Calculated properties

r2SCAN + spin-orbit coupling run on Ag2GaAlO4 (space group #164) finished: ratio of a-axis electrical conductivity to relaxation time at 900 K without doping = 0.0015 ×10¹⁸ per Ω m s, ratio of c-axis electrical conductivity to relaxation time at 900 K without doping = 0.0028 ×10¹⁸ per Ω m s
r²SCAN run on BiAuOS (space group #4) finished: shear modulus of elasticity = 11.8 GPa, Young's modulus E = 30.3 GPa, Poisson's ratio ν = 0.28, D_calc = 8.76 g/cm3, hydrostatic bulk modulus = 22.2 GPa, Ranganathan–Ostoja-Starzewski anisotropy index = 8.0
PBEsol run on NdRhIn2 (space group #63), (112) facet finished: E_surf = 1.1 J m⁻²
HSE06 run on Y2Ni2Cu (space group #71) finished: lowest ω_opt(Γ) (< 0 if imaginary) = 112.5 cm^-1
r²SCAN run on Co3S8 (space group #148) finished: elastic constant C15 = -0.7 GPa
r²SCAN run on HfCoRu2B (space group P4/mmm) finished: volume = 13 Å³ per atom
LDA run on Cd4SSe2Te (space group #25) finished: lowest ω_opt(Γ) (< 0 if imaginary) = 27.14 cm^-1
PBEsol run on Ta2VCN2 (space group #6) finished: intrinsic resistivity at 300 K = 28 μΩ·cm
r2SCAN+U run on CaV2O4 (space group #70) (remark: without LO-TO splitting) finished: highest phonon wavenumber at q = 0 (without LO–TO splitting) = 668 cm^-1
HSE06+D3 run on KHgCdGaPo4 (space group #82) finished: volume = 34 Å³ per atom
r²SCAN run on Y2Mn12P7 (space group #174) finished: shear modulus of elasticity = 77.3 GPa, Young's modulus E = 180 GPa, Poisson's ratio ν = 0.16, D_calc = 5.90 g/cm3, hydrostatic bulk modulus = 88.2 GPa, Ranganathan–Ostoja-Starzewski anisotropy index = 0.05
rev-vdW-DF2 run on chalcopyrite magnesium germanium diarsenide finished: D_calc = 4.08 g/cm3, formation energy with respect to competing phases = 20 meV atom⁻¹
PBEsol run on Ta2Sn (space group #139), (110) facet, 10.0 Å slab finished: work function = 4.6 eV
r2SCAN+rVV10 run on SnGeAsP (space group #156) finished: bulk elastic modulus = 46 GPa
r2SCAN with HSE06 band edges run on orthorhombic zirconium phosphate tungstate, point defect Zr_W finished: unpaired-spin count for q = +1 = 1, unpaired-spin count for q = 0 = 0.00, unpaired-spin count for q = -1 = 1, unpaired-spin count for q = -2 = 0.00
r2SCAN with HSE06 band edges run on AgCd2AlS4 (space group #121), point defect V_Al, at the defect's most favorable μ limit (remark: further charges may be stable) finished: defect formation energy at the valence band maximum (q = -3) = 7.67 eV
r2SCAN+U+rVV10 shifted to the HSE06 gap run on CaAg2MnBr6 (space group #148) finished: long-wavelength refractive index = 1.96, high-frequency dielectric constant ε_∞ = 3.83, optical constant n at 589 nm = 2.00, Δn (long-wavelength limit) = 0.021, 589 nm birefringence = 0.024, Abbe value = 28
r²SCAN run on CdPb3S3Se (space group R3m), on the lattice of CdHg3S3Se (remark: doubtful: a control may not isolate what it is meant to, or may not be quite as described) finished: lowest ω_opt(Γ) (< 0 if imaginary) = -51.42 cm^-1
HSE06 run on Na3Mn3USe8 (space group #166) finished: calculated single-spin-channel band gap = 2.94 eV
r²SCAN run on Pd7Pt4Ag (space group #164) finished: D(E_F) with spin-orbit interaction = 1.48 per eV per atom
r2SCAN+rVV10 run on amorphous niobium lanthanum oxide (La/(Nb+La) = 0.47) (remark: a learned potential made the glass) finished: material density = 5.463 g/cm3, elastic modulus = 80.858 GPa, average coordination number of the cations = 6.595, average bond length = 2.261 Å, ΔE_f = -3.336 eV/atom
r2SCAN+rVV10 shifted to the HSE06 gap run on CuAsO4 (space group C2/m) finished: calculated absorption edge offset above E_g = 0.25 eV, direct optical absorption onset E_onset at 10 μm⁻¹ = 2.58 eV, α at 589 nm (direct transitions only) = 0.00 per μm, η_max of an ideal 0.5 μm thick solar cell (direct transitions only) = 11.2 %
r²SCAN run on AgBi2TeO8 (space group #12) finished: formation energy = -0.9 eV/atom
HSE06 + spin-orbit coupling run on ordered Mg0.25Cd0.75Te (space group #38) finished: σ/τ at zero doping and T = 900 K = 0.00016 ×10¹⁸ per Ω m s
G0W0 with spin-orbit coupling run on Ba2GeP2 (space group #14) finished: calculated E_g = 1.1 eV
HSE06 + spin-orbit coupling run on LuPt2B (space group #180), electron transport finished: 900 K Seebeck coefficient when doped to 1e+18 carriers per cubic centimeter = 0 μV K⁻¹, 900 K Seebeck coefficient when doped to 1e+19 carriers per cubic centimeter = 0 μV K⁻¹, 900 K Seebeck coefficient when doped to 1e+20 carriers per cubic centimeter = -6 μV K⁻¹, 900 K Seebeck coefficient when doped to 1e+21 carriers per cubic centimeter = -61 μV K⁻¹
r²SCAN run on Y2Pt4Zn3 (space group #64) finished: volume = 18 Å³ per atom
r²SCAN run on Hf5Ni2Pt (space group #72) finished: unscreened Drude plasma energy = 2.23 eV, unscreened plasma energy (minimum over polarisation directions) = 1.51 eV, lowest plasmon excitation energy = 16.79 eV, −Re(ε)/Im(ε) at a wavelength of 633 nm = 0.14, solar absorptance at zero transmittance = 41 %, visible light transmission (VLT) through a 10 nm film = 25 %
r2SCAN+rVV10 with HSE06 band edges run on AuZn(111)/hexagonal BN(0001) (remark: this method failed a lab check: a barrier's change between two metals on one substrate) finished: E_c − E_F at the interface = 2.64 eV, E_F − E_v at the interface = 2.87 eV
r2SCAN+rVV10 run on TlIn2GaCl4 (space group #10) finished: E_hull = 150 meV atom⁻¹, atomization energy per atom = 2.91 eV/atom, D_calc = 4.39 g/cm3, ΔH_f (incl. SOC) = -0.895 eV/atom
r²SCAN run on Sc2Zr3Rh2 (space group #12) finished: colour parameter L* = 79, CIE 1976 a* coordinate = -2, b* = 7, chroma (C*_ab) = 7
r²SCAN run on Au4SnSb (space group F-43m), 121Sb Mössbauer spectrum finished: Sb Mössbauer shift δ (w.r.t. InSb) = -5.14 mm/s, signed quadrupole coupling constant (QCC) of Sb = 0.00 mm/s